First-principles data

a symmetry test for piezoelectricity run on Rb2MgGeCl6 in R-3 finished: largest ratio of the squared effective piezoelectric coefficient e31,f to the absolute permittivity = 0.0 GPa, hydrostatic piezoelectric strain constant = 0.0 pC/N, largest shear component of the piezoelectric tensor d_ij = 0.0 pC/N, maximum thickness-shear electromechanical coupling coefficient k² = 0.0 %
a symmetry test for piezoelectricity run on ZrTiO4 in P2/c finished: largest ratio of the squared effective piezoelectric coefficient e31,f to the absolute permittivity = 0.0 GPa, hydrostatic piezoelectric strain constant = 0.0 pC/N, largest shear component of the piezoelectric tensor d_ij = 0.0 pC/N, maximum thickness-shear electromechanical coupling coefficient k² = 0.0 %